First-principles data

## ZnPdScO4 (space group C2/c)
r2SCAN results
rms displacement u_rms of Sc along [100] at T = 298 K: 0.071 angstrom
rms displacement of Sc along the b axis at 298 K: 0.076 angstrom
rms displacement of Sc along c at 298 K: 0.079 angstrom
rms displacement u_rms of O along [100] at T = 298 K: 0.075 angstrom
rms displacement of O along the b axis at 298 K: 0.076 angstrom
rms displacement of O along c at 298 K: 0.077 angstrom

## LaAgOSe (space group P4/nmm, #129)
r2SCAN results
rms displacement of Se along c at 298 K: 0.096 angstrom
rms displacement of Se perpendicular to c at 298 K: 0.100 angstrom

## Mg3WO6 (space group R-3, #148)
r2SCAN results
rms displacement of Mg along c at 298 K: 0.078 angstrom
rms displacement of Mg perpendicular to c at 298 K: 0.078 angstrom
rms displacement of W along c at 298 K: 0.062 angstrom
rms displacement of W perpendicular to c at 298 K: 0.060 angstrom
rms displacement of O along c at 298 K: 0.080 angstrom
rms displacement of O perpendicular to c at 298 K: 0.078 angstrom

## 2H-NbSe2 (space group P6_3/mmc, #194)
r²SCAN+rVV10 results
rms displacement of Nb along c at 298 K: 0.089 angstrom
rms displacement of Nb perpendicular to c at 298 K: 0.071 angstrom
rms displacement of Se along c at 298 K: 0.084 angstrom
rms displacement of Se perpendicular to c at 298 K: 0.083 angstrom

## CH5ClNO3PZn (space group P21/c)
r²SCAN+rVV10 results
rms displacement u_rms of Zn along [100] at T = 298 K: 0.126 angstrom
rms displacement of Zn along the b axis at 298 K: 0.120 angstrom
rms displacement of Zn along c at 298 K: 0.121 angstrom
rms displacement u_rms of C along [100] at T = 298 K: 0.125 angstrom
rms displacement of C along the b axis at 298 K: 0.110 angstrom
rms displacement of C along c at 298 K: 0.137 angstrom

## FeCrO3 (space group R-3)
r²SCAN+U results
rms displacement of Fe along c at 298 K: 0.064 angstrom
rms displacement of Fe perpendicular to c at 298 K: 0.061 angstrom
rms displacement of Cr along c at 298 K: 0.056 angstrom
rms displacement of Cr perpendicular to c at 298 K: 0.053 angstrom
rms displacement of O along c at 298 K: 0.070 angstrom
rms displacement of O perpendicular to c at 298 K: 0.065 angstrom

## TiCr2AlC2 (space group P63/mmc)
r2SCAN results
rms displacement of Ti along c at 298 K: 0.054 angstrom
rms displacement of Ti perpendicular to c at 298 K: 0.048 angstrom
rms displacement of Cr along c at 298 K: 0.053 angstrom
rms displacement of Cr perpendicular to c at 298 K: 0.056 angstrom
rms displacement of Al along c at 298 K: 0.063 angstrom
rms displacement of Al perpendicular to c at 298 K: 0.080 angstrom

## Cu2F5 (space group C2/c, #15)
r2SCAN results
rms displacement u_rms of Cu along [100] at T = 298 K: 0.082 angstrom
rms displacement of Cu along the b axis at 298 K: 0.076 angstrom
rms displacement of Cu along c at 298 K: 0.071 angstrom
rms displacement u_rms of F along [100] at T = 298 K: 0.111 angstrom
rms displacement of F along the b axis at 298 K: 0.098 angstrom
rms displacement of F along c at 298 K: 0.097 angstrom

## Sr3FeN3 (space group P63/m)
r2SCAN results
rms displacement of Sr along c at 298 K: 0.085 angstrom
rms displacement of Sr perpendicular to c at 298 K: 0.092 angstrom
rms displacement of Fe along c at 298 K: 0.079 angstrom
rms displacement of Fe perpendicular to c at 298 K: 0.076 angstrom
rms displacement of N along c at 298 K: 0.097 angstrom
rms displacement of N perpendicular to c at 298 K: 0.093 angstrom

## CoTiTeO6 (space group P-31c, #163)
r²SCAN+U results
rms displacement of Co along c at 298 K: 0.082 angstrom
rms displacement of Co perpendicular to c at 298 K: 0.076 angstrom
rms displacement of Ti along c at 298 K: 0.090 angstrom
rms displacement of Ti perpendicular to c at 298 K: 0.063 angstrom
rms displacement of Te along c at 298 K: 0.066 angstrom
rms displacement of Te perpendicular to c at 298 K: 0.057 angstrom

## KMgIrCl6 (space group P-31c)
r²SCAN+rVV10 results
rms displacement of K along c at 298 K: 0.130 angstrom
rms displacement of K perpendicular to c at 298 K: 0.165 angstrom
rms displacement of Mg along c at 298 K: 0.163 angstrom
rms displacement of Mg perpendicular to c at 298 K: 0.120 angstrom
rms displacement of Ir along c at 298 K: 0.142 angstrom
rms displacement of Ir perpendicular to c at 298 K: 0.105 angstrom

## CaCuF4 (space group I4/mcm, #140)
r2SCAN results
rms displacement of Ca along c at 298 K: 0.085 angstrom
rms displacement of Ca perpendicular to c at 298 K: 0.082 angstrom
rms displacement of Cu along c at 298 K: 0.078 angstrom
rms displacement of Cu perpendicular to c at 298 K: 0.093 angstrom
rms displacement of F along c at 298 K: 0.111 angstrom
rms displacement of F perpendicular to c at 298 K: 0.107 angstrom

## Y4C7 (space group P2_1/c, #14)
r2SCAN results
rms displacement u_rms of Y along [100] at T = 298 K: 0.071 angstrom
rms displacement of Y along the b axis at 298 K: 0.071 angstrom
rms displacement of Y along c at 298 K: 0.071 angstrom
rms displacement u_rms of C along [100] at T = 298 K: 0.082 angstrom
rms displacement of C along the b axis at 298 K: 0.071 angstrom
rms displacement of C along c at 298 K: 0.083 angstrom

## Ba2AlH7 (space group C2/c, #15)
r2SCAN results
rms displacement u_rms of H along [100] at T = 298 K: 0.163 angstrom
rms displacement of H along the b axis at 298 K: 0.174 angstrom
rms displacement of H along c at 298 K: 0.170 angstrom

## LaYIn2Se4 (space group P2/m, #10)
r²SCAN+rVV10 results
rms displacement u_rms of La along [100] at T = 298 K: 0.093 angstrom
rms displacement of La along the b axis at 298 K: 0.084 angstrom
rms displacement of La along c at 298 K: 0.127 angstrom
rms displacement u_rms of Y along [100] at T = 298 K: 0.091 angstrom
rms displacement of Y along the b axis at 298 K: 0.090 angstrom
rms displacement of Y along c at 298 K: 0.110 angstrom

## CsVS2 (space group C2/c, #15)
r²SCAN+rVV10 results
rms displacement u_rms of Cs along [100] at T = 298 K: 0.146 angstrom
rms displacement of Cs along the b axis at 298 K: 0.152 angstrom
rms displacement of Cs along c at 298 K: 0.150 angstrom
rms displacement u_rms of V along [100] at T = 298 K: 0.119 angstrom
rms displacement of V along the b axis at 298 K: 0.130 angstrom
rms displacement of V along c at 298 K: 0.088 angstrom